Within r2SCAN+rVV10 with HSE06 band edges, Fm-3m CaF2(111) on I-42d SiO2(101), fit 2 is found to have a valence offset (film less substrate) of -0.381 eV and a conduction offset (film less substrate) of 1.28 eV. Sr2CaRh2 [#71] was studied in DFT (r2SCAN), where its unscreened plasma energy of free electrons equals 3.36 eV, its least unscreened plasma energy over polarisations equals 2.81 eV, its lowest plasmon equals 6.79 eV, its sunlight absorbed by an opaque piece equals 51 %, its daylight through a 10 nm film equals 34 % and its width of hyperbolic range equals 0.00 eV. BaIn2Te4 [#66] (T/K = 300) was studied in r2SCAN+rVV10, where its frequency below which heat is carried in 100 nm grains (50%) equals 32 cm-1 and its frequency below which heat is carried in 100 nm grains (90%) equals 83 cm-1. Within r2SCAN+U, MnWO3F2 [Cmcm] is found to have a nearest neighbours (W–O) of 1.75 Å, a nearest neighbours (Mn–O) of 2.05 Å and a nearest neighbours (W–F) of 2.14 Å.